Simulation summary

Compound  Symmetry  Case  Functional  Result
pseudowollastonite-type SrSiO$_3$  -  (100) plane strained biaxially by +1.6%, remaining dimensions unchanged  PBEsol  lowest optical phonon frequency at Γ (imaginary shown as negative) 79.78 1/cm
orthorhombic Ga$_3$AlPAs$_3$  Amm2  -  r2SCAN  lowest optical phonon frequency at Γ (imaginary shown as negative) 65.46 1/cm
L12 Fe$_3$Ga  -  -  PBEsol  lowest optical phonon frequency at Γ (imaginary shown as negative) 193.6 1/cm
trigonal SnGe$_7$C$_4$  P3m1  -  PET-MAD-S 1.6 (machine-learned potential)  lowest optical phonon frequency at Γ (imaginary shown as negative) 51.17 1/cm
monoclinic Ga$_4$NP$_2$As  Cm  (001) plane strained biaxially by +2.4%, remaining dimensions unchanged  GFN1-xTB (tight binding)  lowest optical phonon frequency at Γ (imaginary shown as negative) 65.72 1/cm
tetragonal TiCu$_2$Ag  P4mm  -  MACE-MPA-0 (machine-learned potential)  lowest optical phonon frequency at Γ (imaginary shown as negative) 91.26 1/cm
cubic LaYHgZn  F$\bar{4}$3m  -  r2SCAN  lowest optical phonon frequency at Γ (imaginary shown as negative) 66.26 1/cm
scheelite ZrGeO$_4$  -  +3% isotropic strain within the (001) plane  PBEsol  lowest optical phonon frequency at Γ (imaginary shown as negative) 160.8 1/cm; average ε$_∞$ 5.098; mean long-wavelength refractive index 2.258; double refraction (n$_e$ − n$_o$) -0.079